Simulation summary

BLYP gives Ru2ZnGe (P4/mmm) a conventional cell volume of 58.03 Å³ and a number of atoms in the cell of 4.
optPBE-vdW predicts that Mo4IrPt2Ni (Amm2, orthorhombic) has a conventional cell volume of 240.6 Å³, a number of atoms in the cell of 16 and a volume per atom of 15.04 Å³.
PBEsol predicts that In2Al2NAs3 (Amm2) has a conventional cell volume (16 atoms) of 344.8 Å³ and a volume per atom of 21.55 Å³.
r²SCAN+D3(BJ) gives C18H12ClN3O3 (P-1, triclinic) (remark: doubtful: the cell isn't fully relaxed) a conventional cell volume of 732.6 Å³ and a number of atoms in the cell of 74.
PBEsol predicts that RuMo2Si6 (P-3m1, trigonal) has a conventional cell volume (9 atoms) of 136.4 Å³.
r²SCAN+rVV10 gives LiCu3Se2 (C2/m) a conventional cell volume (Z = 4) of 397.7 Å³.
r²SCAN+rVV10 gives Tl5Se2Br (I4/mcm, tetragonal) a conventional cell volume of 960.6 Å³ and a number of formula units Z of 4.
r2SCAN gives Zr7Sn15TaTcO48 (P1, triclinic) a conventional cell volume (72 atoms) of 879.8 Å³ and a volume per atom of 12.22 Å³.
rVV10 gives Mo3Pt4Co (Cmm2) a conventional cell volume (16 atoms) of 248.3 Å³.
r2SCAN predicts that ν-dysprosium borate has a conventional cell volume of 220.6 Å³ and a number of formula units Z of 4.
r²SCAN+rVV10 gives La4Mg3In (R-3m) a conventional cell volume (hexagonal axes, Z = 3) of 738.5 Å³.
rev-vdW-DF2 gives CuNb2Br2F12 (P-1) a conventional cell volume of 287.1 Å³, a number of atoms in the cell of 17 and a volume per atom of 16.89 Å³.